Simulation summary

Heusler TmAu2In in Fm-3m by PBE => unit cell volume (Z = 4) 335.4 Å³
HfPd6Ti2Zr3 in Cmmm by HSE06 => unit cell volume 421.0 Å³, number of formula units Z 2
IrSe2 in Pnma by RPBE => unit cell volume (Z = 8) 496.3 Å³
La3NiPd2Sn3 in P-62m by SevenNet-0 (machine-learned potential) => unit cell volume 212.8 Å³, number of formula units Z 1
Ag2GeS3 in Cmc21 by HSE06 => unit cell volume (Z = 4) 544.8 Å³
ZnHfN2 in I-42d by WC => unit cell volume 213.4 Å³, number of atoms in the cell 16
Ba2O6TiZr in P4/mmm by PBE => unit cell volume (10 atoms) 142.5 Å³
Zn8S7Se in P3m1 by PET-MAD-S 1.6 (machine-learned potential) => unit cell volume 319.6 Å³, number of atoms in the cell 16
Rb2LaInO4 in P2/m by r2SCAN => unit cell volume (Z = 1) 141.2 Å³, volume per atom 17.65 Å³
Na2PbS2 in Pbcn by r2SCAN => unit cell volume 506.6 Å³, number of formula units Z 4
AgBiP2S6 in P-1 by optB86b-vdW => unit cell volume (Z = 2) 438.0 Å³
In2Al2N3Sb in Pm by LDA => unit cell volume 129.3 Å³, number of formula units Z 1
rock-salt SnTe by PBE => unit cell volume (Z = 4) 261.1 Å³
CaMn4O12Zn3 in Im-3 by PBE+U => unit cell volume 403.2 Å³, number of atoms in the cell 40
S5Se3Sn4 in Cm by PBEsol => unit cell volume 584.9 Å³, number of formula units Z 2
AlCsO4Si in C2 by SevenNet-l3i5 (machine-learned potential) => unit cell volume 475.9 Å³, number of formula units Z 4, volume per atom 17.00 Å³
F7InSr2 in Pnma by r2SCAN => unit cell volume (Z = 4) 561.6 Å³, volume per atom 14.04 Å³
Ba2O8OsU in P-1 by r2SCAN => unit cell volume (Z = 1) 218.4 Å³
HgZn(SeCN)4 in I-4 by r2SCAN => unit cell volume 622.7 Å³, number of formula units Z 2
Na3Cu9P4S16 in P-4m2 by HSE06 => unit cell volume (Z = 1) 606.1 Å³
AgAlSiS4 in I-4 by r2SCAN => unit cell volume 300.2 Å³, number of formula units Z 2, volume per atom 21.45 Å³
PbCdSTe in Pmm2 by PET-OMAD-S (machine-learned potential) => unit cell volume 106.8 Å³, number of formula units Z 1, volume per atom 26.70 Å³
Cu3In in I4/mmm by r2SCAN => unit cell volume (Z = 2) 110.5 Å³
CHf2Mg in R3m by PBEsol => unit cell volume (hexagonal axes) 214.2 Å³, number of formula units Z 3
CdCu2In2Se5 in Cm by r2SCAN => unit cell volume (20 atoms) 508.0 Å³
rhombohedral NaNbO3 in R3c by r2SCAN => unit cell volume (hexagonal axes, 30 atoms) 359.1 Å³
Mg3HgSe2Te2 in P3m1 by PET-OMat-S (machine-learned potential) => unit cell volume 250.0 Å³, number of formula units Z 1, volume per atom 31.25 Å³
AgO3V in C2 by PBE => unit cell volume 799.8 Å³, number of atoms in the cell 30
monoclinic O4SiSr2 by r2SCAN0 => unit cell volume 386.1 Å³, number of formula units Z 4
Ir3O8Ti in P2/m by SevenNet-0 (machine-learned potential) => unit cell volume 132.1 Å³, number of formula units Z 1
Rb2Li3NiO4 in Ibam by PBE+U => unit cell volume (40 atoms) 555.2 Å³
AsMnNa in P4/nmm by r2SCAN => unit cell volume 122.9 Å³, number of formula units Z 2